According to SevenNet-l3i5 (machine-learned potential), Mg₃ZnO₄ (space group No. 65) has a unit-cell volume of 156.7 Å³ and a number of formula units Z of 2.
According to r2SCAN, K₅U₂O₄F₉ (space group No. 15) has a unit-cell volume (80 atoms) of 1358 Å³.
At the r²SCAN+D3(BJ) level, B1 LaSe shows a unit-cell volume of 224.2 Å³, a number of atoms in the cell of 8 and a volume per atom of 28.03 Å³.
According to LDA, Pd (space group Fm-3m) has a unit-cell volume (4 atoms) of 56.67 Å³.